DFT results

DFT-r2SCAN predicts that CuAuSeS3 [P21/m] has an electronic dielectric constant of 12.4, an ε0 − ε∞ of 0.88, an optical index n of 3.52, a linear birefringence of 0.726, an optical reflectivity at photon energies below Eg of 0.311 and a clamped-ion polarisability of 23.3 Å³ per formula unit.
r2SCAN with HSE06 band edges gives O vacancy in Al2GeO5 [Pnnm] (site 4g at 0.07 0.14 0, in the growth that favours it most) (remark: further charges may be stable; The perfect crystal gains by a distortion that a defect or a carrier set off in another calculation, so it is probably unstable at 0 K, and these numbers are for the undistorted form) a formation energy at the VBM for charge state +2 of -4.10 eV, a formation energy at the VBM for charge state +1 of -1.62 eV and a formation energy at the VBM for charge state 0 of 1.02 eV.
DFT-r2SCAN gives Al₅Ir₄Rh [P4/mmm, #123] a shear modulus μ of 130 GPa, an E of 332 GPa, a Poisson's ratio (μ) of 0.27, a crystal density of 12.5 g/cc, a bulk modulus B of 245 GPa and a universal anisotropy index A^U of 0.03.
DFT-r2SCAN gives Ca3Zn3Te2O12 [Ia-3d] a modulus of the zinc nuclear quadrupole coupling e²Qq/h of 5.55 MHz, a highest ν_NQR(Zn) of 1.67 MHz, an electric field gradient Vzz at Te of -0.115 ×10²¹ V/m², a quadrupole asymmetry parameter for tellurium of 0.00, an electric field gradient Vzz at O of 11.1 ×10²¹ V/m² and a quadrupole asymmetry parameter for oxygen of 0.35.
DFT-r2SCAN gives Ca₃Sr₈Ba [P-31m, #162] a total magnetic moment per atom of 0.13 μB/atom.
DFT-r2SCAN gives IrRhInO₆ [P-31c, #163] a calculated energy gap of 0.00 eV.
DFT-r2SCAN predicts that NbBaS₃ [P6₃/mmc, #194] has a Ba 5d PDOS at EF (states/eV/Ba atom) of 0.12, a Nb 4d PDOS at EF (states/eV/Nb atom) of 0.79 and a S 3p PDOS at EF (states/eV/S atom) of 0.12.
r2SCANh predicts that iridium trisilicide (IrSi₃) [P6₃mc, #186] has a total magnetic moment per atom of 0.09 μB/atom.
HSE12s predicts that WCu7 [Fm-3m] (on the lattice of WCo7) has a calculated energy gap of 0.00 eV.
PET-OMat-S (machine-learned potential) gives BiGaInCoLa [P1, #1] a mean atomic volume of 25.2 Å3/atom.
DFT-HSE06 predicts that AlYCO [P6₃mc, #186] has an electronic dielectric constant of 6.31, an optical index n of 2.51, a linear birefringence of 0.311, an optical reflectivity at photon energies below Eg of 0.185 and a clamped-ion polarisability of 8.16 Å³ per formula unit.
DFT-r2SCAN gives GeTa(PO4)3 [R3c] an average Bader charge of Ge of 2.76 e, an average Bader charge of Ta of 3.18 e, an average Bader charge of P of 3.93 e and an average Bader charge of O of -1.48 e.
r2SCAN shifted to the HSE06 gap+SOC predicts that BiCa₃P [P4/mbm, #127] has an ordinary index no at 589 nm (E ⊥ c) of 3.97 and an index of refraction along c at a wavelength of 589 nm of 4.12.
r2SCAN+rVV10 gives the GeSb₂Te₄(0001)/GeSe(001) interface a work of separation per unit area of 0.259 J m⁻², a shortest interatomic distance across the interface of 3.20 Å and an interface dipole of -0.0742 eV.
DFT-r2SCAN predicts that AlAuTi₄N₂ [P-6m2, #187] has a shear modulus μ of 106 GPa, an E of 266 GPa, a Poisson's ratio (μ) of 0.25, a crystal density of 6.98 g/cc, a bulk modulus B of 177 GPa and a universal anisotropy index A^U of 0.04.
r2SCAN+rVV10 gives ZrSe3 [P21/m] a mean Zr Bader volume of 13.2 Å³ and a mean Se Bader volume of 27.7 Å³.
DFT-r2SCAN gives HfTi2AuC [P4/mmm] a quadrupole asymmetry parameter for hafnium of 0.00, an electric field gradient Vzz at Ti of -12.6 ×10²¹ V/m² and a quadrupole asymmetry parameter for titanium of 0.01.
DFT-HSE06 gives a neutral O vacancy defect (3-fold site) in calcium titanate (CaTiO₃) [Imma, #74] (supercell size: 40 atoms) (remark: doubtful: the moment doesn't fit the electron count, so bands are partly filled on this k-mesh) a calculated widest band gap in the vicinity of the Fermi level of 2.878 eV, a calculated HOMO-LUMO energy gap ΔEHL of 0.000 eV, a M_tot per cell of 1 μB and a largest atomic spin magnetic moment of 0.084 μB. Experimentally, undoped CaTiO3 (orthorhombic, Pnma) has a band gap of 3.6 eV.
DFT-r2SCAN predicts that UPa₃Ce₄N₈ [R-3m, #166] has a worst-axis resistivity scaling figure of merit ρ0 × λ of 23.9 ×10⁻¹⁶ Ω m² and a degree of spin polarization of the current of -20 %.
DFT-r2SCAN predicts that Ga₃Nb₆N₂ [P-31m, #162] has a total magnetic moment per atom of 0.00 μB/atom.
BEEF-vdW predicts that Zn4SSe2Te [I-42m] has a calculated lowest direct bandgap of 1.178 eV.
DFT-r2SCAN predicts that RbK4H5 [C2/m] has a mean Rb Bader volume of 31.1 Å³, a mean K Bader volume of 24.4 Å³ and a mean H Bader volume of 21.3 Å³.
r2SCAN+U predicts that PuAgKBr₆ [P-31c, #163] has a formation energy of -1.44 eV/atom.
r2SCAN+rVV10 predicts that the Au(100)/Zn₂SnO₄(010) [spinel (110)] interface has a shortest interatomic distance across the interface of 2.17 Å and an interface dipole of -0.0212 eV.
r2SCAN+rVV10 with HSE06 band edges gives a H interstitial in Bi₂Ba₄O [I4mm, #107] a (1-/1+) transition level below the conduction band of 0.75 eV.
DFT-r2SCAN predicts that Sn₃Sr₂O₈ [P6₃mc, #186] has a Sn 5s orbital occupancy per atom of 0.7, a centre of gravity of the occupied Sn 5s states with respect to the top of the valence band of -5.92 eV, a Sn 5p orbital occupancy per atom of 0.9, a centre of gravity of the occupied Sn 5p states with respect to the top of the valence band of -3.31 eV, an O 2p orbital occupancy per atom of 5.1 and a centre of gravity of the occupied O 2p states with respect to the top of the valence band of -1.82 eV.
DFT-r2SCAN gives Ni₉Sb₂As [P4/mmm, #123] a modulus of the arsenic nuclear quadrupole coupling e²Qq/h of 8.49 MHz and a highest ν_NQR(As) of 4.25 MHz.
DFT-r2SCAN gives TiMnSe₄ [P-3m1, #164] a formation energy of -0.99 eV/atom.
DFT-r2SCAN gives a complex of an As vacancy defect and a substitutional Be impurity at the Ga site in CuAu-type GaInAs₂ (ordered alloy) a (0/2+) transition level above the valence band of -0.21 eV.
r2SCAN+rVV10 predicts that SnLu₂At₂ [R-3m, #166] has a ΔE_hull of 16 meV per atom, a crystal density of 8.49 g/cc, a ΔHf (incl. SOC) of -0.924 eV/atom and a DOS at EF with SOC of 0.08 per eV per atom.
r2SCAN+rVV10 predicts that C6H6BrCuNO4 [P21/c] has a total magnetic moment per atom of 0.05 μB/atom.
DFT-HSE06 predicts that a disordered solid solution of LaY₀.₆₂₅V₀.₃₇₅O₃ [Pnma, #62] has a calculated energy gap of 2.94 eV.